CuAu(101)/Ta<sub>2</sub>O<sub>5</sub>(110) by r²SCAN+rVV10 with HSE06 band edges => electron barrier 2.25 eV
Au<sub>5</sub>Sn/4H-SiC(0001) stack by r²SCAN with HSE06 band edges (remark: this method failed its lab check) => electron barrier 1.57 eV, hole barrier 1.56 eV